| Compound | Symmetry | Method | Remark | Net magnetic moment [μB per formula unit] |
|---|---|---|---|---|
| LaMg2Co9 | R-3m, No. 166 | DFT (r2SCAN) | - | 13.94 |
| YTc2 | Pbcm, No. 57 | DFT (r2SCAN) | - | 0.00 |
| Mg3Ag6Ga | P21/m, No. 11 | DFT (r2SCAN) | - | 0.00 |
| ScNb3Ru4 | P4/mmm, No. 123 | DFT (r2SCAN) | - | 0.00 |
| ScNi2Si | Cmcm | DFT (r2SCAN) | - | 0.00 |
| SrRh2O6 | P-31m, No. 162 | hybrid DFT (HSE06) | other calculations of this phase find no net moment | 4.00 |
| Ca2Cu3Mn3O12 | P-1 | r²SCAN+U | the magnetic order is undecided | 4.0 |
| PuF3 | P63/mmc | DFT (r2SCAN) | - | 5.0 |